Calculated properties

We ran r²SCAN+rVV10 on Sr4AsCl5 (C2/m) and found that its electron DOS effective mass is 1.4 m_0, its N_c at 300 K is 4.2e+19 cm^-3, its energy distance from the lowest conduction band to the next is 0.13 eV, its hole effective mass m_h* is 1.3 m_0, its valence band DOS mass is 4.0 m_0 and its effective valence band density of states (300 K) is 2e+20 cm^-3.
We ran PET-MAD-S 1.6 (machine-learned potential) on copper cadmium tin telluride (Cu2CdSnTe4) (Aem2) and found that its Hill-averaged shear modulus G_H is 15.07 GPa, its VRH-averaged elastic modulus E is 40.62 GPa, its polycrystalline Poisson's ratio ν (Hill average) is 0.347, its polycrystalline P-wave velocity is 3.298 km/s, its v_t (polycrystal) is 1.596 km/s and its θ_D from elastic constants is 171.0 K.